Simulation summary

| Formula | Space group | Case | Functional | Remark | Result |
|---|---|---|---|---|---|
| tetragonal CuSnSeF | #129 | - | HSE06 + SOC | - | intrinsic thermopower at 600 K -341 μV/K; intrinsic thermopower at 900 K -221 μV/K |
| trigonal Rb3Mg2CdF9 | #164 | - | r2SCAN meta-GGA | - | non-SOC r2SCAN band gap 6.34 eV |
| monoclinic CrI2·2H2O | #12 | - | r²SCAN+U+rVV10 | - | magnitude of the Cr spin magnetic moment with spin-orbit coupling 3.12 μB; total spin magnetization with SOC 4.00 μB per formula unit |
| orthorhombic Li2CaNb2O7 | #44 | - | r2SCAN meta-GGA | - | electron density-of-states effective mass 2.1 m_0; conduction band effective density of states Nc at 300 K 7.5e+19 cm^-3; energy separation to the next conduction band 0.00 eV; effective mass of holes 2.6 m_0; density-of-states mass md* for holes 4.0 m_0; effective density of states for holes at T = 300 K 2e+20 cm^-3 |
| orthorhombic ZrAl | #57 | - | r2SCAN meta-GGA | - | Fermi-level density of states 0.54 per eV per atom |
| monoclinic Ca2Mo2Si2C | #12 | - | r2SCAN meta-GGA | - | unscreened Drude ħω_p 2.32 eV; smallest eigenvalue of the unscreened plasma frequency tensor 1.96 eV; lowest plasmon energy 17.00 eV; solar absorptivity of the opaque material 51 %; VLT (10 nm film) 24 %; spectral width of the indefinite-permittivity range 0.00 eV |
| La2ScTaO7 | Imma | electrons | HSE06 + SOC | - | (PF/τ)_max (300 K) 11 ×10¹⁰ W/(m K² s); (PF/τ)_max (600 K) 19 ×10¹⁰ W/(m K² s); (PF/τ)_max (900 K) 22 ×10¹⁰ W/(m K² s) |
| HfO2(110) (Fm-3m) (distorted by relaxation)/Ag(110) (Fm-3m) | - | - | r²SCAN+rVV10 | an idealized interface; this method failed its lab check | frozen-ion inverse interfacial capacitance 1.1 m²/F; interface contribution to EOT (frozen ions) 0.4 Å |